Calculated properties

DFT-PBEsol run on Mg1 Si1 Sr1 (space group #62), -1% uniaxial strain along [100] finished: cell volume per atom = 24.5 A^3/atom
DFT-r2SCAN run on W2IrAl2 (space group I4/mmm) finished: cell volume per atom = 14.8 A^3/atom
DFT-PBEsol run on Co2 Ga1 Y2 (space group #65) finished: cell volume per atom = 18.3 A^3/atom
DFT-r2SCAN run on Co2 Fe1 N1 Pd1 (space group #123) finished: cell volume per atom = 11.0 A^3/atom